Simulation summary

Compound  Space group  Functional  Theoretical least direct gap with spin-orbit coupling [eV]
Hg(HF)<sub>2</sub>(AsF<sub>6</sub>)<sub>2</sub>  P-1  r2SCAN+rVV10  4.35
Li<sub>6</sub>Te<sub>2</sub>S  I4/mmm  DFT (r2SCAN)  2.94
thallium(I) borohydride  Imm2  DFT (r2SCAN)  3.88
Ag2PbSnF8  P2/m  DFT (r2SCAN)  2.32
ordered Na<sub>0.5</sub>Li<sub>0.5</sub>AlTe<sub>2</sub>  I-42m  r2SCAN+rVV10  1.66
ordered Hf<sub>0.5</sub>Ti<sub>0.5</sub>NiSn  Pm  DFT (r2SCAN)  0.51
Cs<sub>4</sub>YI<sub>7</sub>  C2/m  r2SCAN+rVV10  2.62
Cs<sub>2</sub>NaTlI<sub>4</sub>  P2/m  r2SCAN+rVV10  3.39
SrCPH<sub>6</sub>I<sub>3</sub>  Pm  DFT (r2SCAN)  4.08
AuSCl<sub>5</sub>  P2<sub>1</sub>/c  r2SCAN+rVV10  2.05